Calculated properties

Task: estimate the HSE06 result for a defect pair of B-site C and B-site C (C$_{B}$–C$_{B}$) in cubic BN (remark: some electrons of C_B–C_B(-4) may be the host's own; C_B–C_B(-4) may not be converged).
Answer: metastable transition level above valence band (-3/-4) 5.10 eV and metastable transition level below conduction band (-3/-4) 0.69 eV

Q: What does HSE06 give for a defect pair of Hf-site Mg and the Li interstitial (Mg$_{Hf}$–Li$_{i}$) in baddeleyite-type HfO$_{2}$?
A: The metastable transition level above valence band (0/-1) is 0.67 eV and the metastable transition level below conduction band (0/-1) is 5.02 eV.